Simulation summary

r²SCAN run on Ca2YFe4SbO12 [P-1], 121Sb Mössbauer spectrum finished: average isomer shift relative to InSb = 8.09 mm/s
r²SCAN run on Ba1 In2 Mg1 Sn1 [No. 44] finished: electric field gradient V_zz at Ba = 4.68 ×10²¹ V/m², EFG asymmetry parameter η at the Ba site = 0.22, Ba quadrupolar coupling magnitude = 26.7 MHz, frequency of the uppermost Ba NQR line = 13.4 MHz, electric field gradient V_zz at Mg = -0.91 ×10²¹ V/m², EFG asymmetry parameter η at the Mg site = 0.27
HSE06 run on alpha-quartz SiO2 [No. 154], native O interstitial complexed with S at the O position finished: binding energy (Fermi level in the middle of the gap, isolated defects minus complex) = 2.73 eV, binding energy (Fermi level at the conduction band minimum, isolated defects minus complex) = 0.95 eV, binding energy (neutral pair from neutral constituents, isolated defects minus complex) = 2.73 eV
r²SCAN run on Ca2 Ga4 Rh5 [No. 69] finished: elastic constant C44 = 36.0 GPa, elastic constant C55 = 50.9 GPa, elastic constant C66 = 40.6 GPa
r²SCAN run on Cs2 F6 Si1 [No. 225] finished: static k value = 5
r²SCAN run on NbVMn2 [Fm-3m] finished: imaginary part of the interband dielectric function at 0.5 eV = 45, imaginary part of the interband dielectric function at 0.75 eV = 28, imaginary part of the interband dielectric function at 1 eV = 33, imaginary part of the interband dielectric function at 1.25 eV = 22, imaginary part of the interband dielectric function at 1.5 eV = 19, imaginary part of the interband dielectric function at 2 eV = 20
r²SCAN+U shifted to the HSE06 gap run on Cr2 O14 P4 Ra1 [No. 2] finished: long-wavelength index of refraction = 1.67, electronic part of the relative permittivity (ε_el) = 2.79, index of refraction n for 589 nm light = 1.69, birefringence in the long-wavelength limit = 0.031, birefringence at 589 nm = 0.033, Abbe no. = 54
PET-OMat-S (machine-learned potential) run on Ga1 Sc1 Zn1 [No. 189] finished: shear modulus (VRH average) = 30.72 GPa, polycrystalline Young's modulus (Hill) = 81.20 GPa, C11 = 127.5 GPa, C12 = 34.05 GPa, C13 = 71.69 GPa, C33 = 78.09 GPa
r²SCAN run on Pt4 Sc1 Zn3 [No. 139] finished: (ρλ)_max (worst transport axis) = 20.0 ×10⁻¹⁶ Ω m²
r²SCAN run on Tm4PdTl [F-43m] (remark: 4f moments left out) finished: largest site-resolved magnetic moment = 0.02 Bohr magnetons, net magnetization = 0.01 T, magnitude of the spin polarization at the Fermi level = 1 %
r²SCAN with HSE06 band edges run on Cu2InAlSe4 [I-42m], Sn on In's site finished: no-phonon line energy for hole trapping by the defect in charge state 0 = 0.82 eV, Franck-Condon shift d_FC for capture of a hole by a center of charge 0 = 0.26 eV, average phonon energy for hole capture in charge state 0 = 22 meV, lower bound on the Huang–Rhys factor S for hole capture in charge state 0 = 12.1, ΔE_b (classical, nonradiative hole capture, q = 0) = 0.30 eV, luminescence band maximum for radiative capture of a hole by the defect with charge 0 = 0.56 eV
r²SCAN run on Si1 V1 Zr1 [No. 129] finished: shear elastic modulus = 78.1 GPa, Young's modulus = 201 GPa, Poisson coefficient = 0.28, mass per unit volume = 5.78 g/cc, bulk modulus B = 155 GPa, universal anisotropy = 4.6